DFT results

r2SCAN+rVV10 run on MgBi₂ (I4/mmm, no. 139) (remark: elastically unstable) finished: stiffness coefficient c11 = 20.1 GPa, stiffness coefficient c12 = 71.2 GPa, stiffness coefficient c13 = 11.8 GPa, stiffness coefficient c33 = 56.2 GPa, stiffness coefficient c44 = 10.5 GPa, stiffness coefficient c66 = 15.5 GPa